{"compound": "Ru2ZnSi", "space_group": "Fm-3m", "method": "r²SCAN", "ħω_p (intraband, unscreened) [eV]": 6.99, "position of the lowest plasmon resonance [eV]": 2.04, "width Δ(ħω) of the transparency band above the plasmon [eV]": 0.00, "localised surface plasmon Q factor (−ε1/ε2) for 633 nm light": 0.53, "solar absorptance of an opaque sample [%]": 33, "daylight transmission at 10 nm thickness [%]": 52}
{"compound": "MgLa3O", "space_group": "Cmmm, No. 65", "method": "r²SCAN+rVV10", "ħω_p (intraband, unscreened) [eV]": 2.96, "lowest bare plasma energy over all polarisations [eV]": 2.65, "position of the lowest plasmon resonance [eV]": 7.97, "localised surface plasmon Q factor (−ε1/ε2) for 633 nm light": 0.58, "solar absorptance of an opaque sample [%]": 36, "daylight transmission at 10 nm thickness [%]": 31}
{"compound": "Y4Ir2Au", "space_group": "R-3m", "method": "r²SCAN", "ħω_p (intraband, unscreened) [eV]": 4.25, "lowest bare plasma energy over all polarisations [eV]": 4.02, "position of the lowest plasmon resonance [eV]": 11.69, "localised surface plasmon Q factor (−ε1/ε2) for 633 nm light": 0.02, "solar absorptance of an opaque sample [%]": 47, "daylight transmission at 10 nm thickness [%]": 34}
{"compound": "ZrNb4Mo5", "space_group": "P4/mmm", "method": "r²SCAN", "ħω_p (intraband, unscreened) [eV]": 7.19, "lowest bare plasma energy over all polarisations [eV]": 6.27, "position of the lowest plasmon resonance [eV]": 11.37, "localised surface plasmon Q factor (−ε1/ε2) for 633 nm light": 0.21, "solar absorptance of an opaque sample [%]": 31, "daylight transmission at 10 nm thickness [%]": 21}
{"compound": "Sr4As", "space_group": "Pm-3m, No. 221", "method": "r²SCAN+rVV10", "ħω_p (intraband, unscreened) [eV]": 1.57, "position of the lowest plasmon resonance [eV]": 4.26, "width Δ(ħω) of the transparency band above the plasmon [eV]": 0.00, "solar absorptance of an opaque sample [%]": 57, "daylight transmission at 10 nm thickness [%]": 50, "mean imaginary part of the interband dielectric function from 800 to 2500 nm": 17}
{"compound": "Sn3AgPd4La2", "space_group": "P-4m2, No. 115", "method": "r²SCAN", "ħω_p (intraband, unscreened) [eV]": 4.09, "lowest bare plasma energy over all polarisations [eV]": 3.24, "position of the lowest plasmon resonance [eV]": 11.08, "localised surface plasmon Q factor (−ε1/ε2) for 633 nm light": 0.26, "solar absorptance of an opaque sample [%]": 42, "daylight transmission at 10 nm thickness [%]": 39}
{"compound": "Bi2GaBa", "space_group": "P4/mmm, No. 123", "method": "r²SCAN+rVV10", "ħω_p (intraband, unscreened) [eV]": 5.69, "lowest bare plasma energy over all polarisations [eV]": 3.14, "position of the lowest plasmon resonance [eV]": 10.85, "localised surface plasmon Q factor (−ε1/ε2) for 633 nm light": 0.77, "solar absorptance of an opaque sample [%]": 28, "daylight transmission at 10 nm thickness [%]": 24}
{"compound": "V3Co4Zn", "space_group": "P4/mmm", "method": "r²SCAN", "ħω_p (intraband, unscreened) [eV]": 2.18, "position of the lowest plasmon resonance [eV]": 15.67, "solar absorptance of an opaque sample [%]": 42, "daylight transmission at 10 nm thickness [%]": 13, "spectral width of the indefinite-permittivity range [eV]": 0.00, "mean imaginary part of the interband dielectric function from 800 to 2500 nm": 31}
{"compound": "Hf4CaSe8", "space_group": "R-3m, No. 166", "method": "r²SCAN+rVV10", "ħω_p (intraband, unscreened) [eV]": 3.18, "lowest bare plasma energy over all polarisations [eV]": 1.38, "position of the lowest plasmon resonance [eV]": 1.34, "width Δ(ħω) of the transparency band above the plasmon [eV]": 0.66, "solar absorptance of an opaque sample [%]": 65, "daylight transmission at 10 nm thickness [%]": 53}
{"compound": "NbAl", "space_group": "P21/m", "method": "r²SCAN", "ħω_p (intraband, unscreened) [eV]": 4.48, "lowest bare plasma energy over all polarisations [eV]": 3.69, "position of the lowest plasmon resonance [eV]": 17.67, "solar absorptance of an opaque sample [%]": 43, "daylight transmission at 10 nm thickness [%]": 21, "spectral width of the indefinite-permittivity range [eV]": 0.00}
{"compound": "ZnCu3Ti8", "space_group": "P4/mmm, No. 123", "method": "r²SCAN", "ħω_p (intraband, unscreened) [eV]": 2.84, "lowest bare plasma energy over all polarisations [eV]": 2.10, "position of the lowest plasmon resonance [eV]": 15.53, "localised surface plasmon Q factor (−ε1/ε2) for 633 nm light": 0.00, "solar absorptance of an opaque sample [%]": 41, "daylight transmission at 10 nm thickness [%]": 17}
{"compound": "GaRuCa4", "space_group": "C2/c, No. 15", "method": "r²SCAN", "ħω_p (intraband, unscreened) [eV]": 2.51, "lowest bare plasma energy over all polarisations [eV]": 1.43, "position of the lowest plasmon resonance [eV]": 9.92, "localised surface plasmon Q factor (−ε1/ε2) for 633 nm light": 0.24, "solar absorptance of an opaque sample [%]": 43, "daylight transmission at 10 nm thickness [%]": 34}
{"compound": "TiHfGe", "space_group": "P-62m, No. 189", "method": "r²SCAN", "ħω_p (intraband, unscreened) [eV]": 2.74, "lowest bare plasma energy over all polarisations [eV]": 1.82, "position of the lowest plasmon resonance [eV]": 18.40, "localised surface plasmon Q factor (−ε1/ε2) for 633 nm light": 0.06, "solar absorptance of an opaque sample [%]": 46, "daylight transmission at 10 nm thickness [%]": 30}
{"compound": "Ca2Au5Zn12", "space_group": "R-3m", "method": "r²SCAN", "ħω_p (intraband, unscreened) [eV]": 4.55, "lowest bare plasma energy over all polarisations [eV]": 4.37, "position of the lowest plasmon resonance [eV]": 11.19, "localised surface plasmon Q factor (−ε1/ε2) for 633 nm light": 1.2, "solar absorptance of an opaque sample [%]": 24, "daylight transmission at 10 nm thickness [%]": 26}
{"compound": "Au3Hf2", "space_group": "P4/nmm, No. 129", "method": "r²SCAN", "ħω_p (intraband, unscreened) [eV]": 3.24, "lowest bare plasma energy over all polarisations [eV]": 1.25, "position of the lowest plasmon resonance [eV]": 11.33, "solar absorptance of an opaque sample [%]": 49, "daylight transmission at 10 nm thickness [%]": 23, "spectral width of the indefinite-permittivity range [eV]": 0.00}
{"compound": "AuCo4Se8", "space_group": "F-43m, No. 216", "method": "r²SCAN", "ħω_p (intraband, unscreened) [eV]": 2.58, "position of the lowest plasmon resonance [eV]": 20.43, "solar absorptance of an opaque sample [%]": 54, "daylight transmission at 10 nm thickness [%]": 32, "mean imaginary part of the interband dielectric function from 800 to 2500 nm": 22}